Computed values

r²SCAN predicts that ordered Sr₀.₅Ca₀.₅PdGa₂Si (C2) has a unit cell volume (20 atoms) of 375.8 Å³.